formula, functional, remark, calculated Eg of the dielectric [eV]
amorphous Ti0.9Zn0.1O1.9 on GaN, dielectric-dependent PBE0, a learned potential made the glass, 4.614
Si0.8Y0.2O1.38N0.35/GaN insulator-semiconductor interface, dielectric-dependent PBE0, a learned potential made the glass, 6.768
Ta0.9Sm0.1O2.4/GaN insulator-semiconductor interface, dielectric-dependent PBE0, a learned potential made the glass; 4f levels left out, 5.672
Si0.8La0.2O1.9/4H-SiC insulator-semiconductor interface, dielectric-dependent PBE0, a learned potential made the glass, 8.170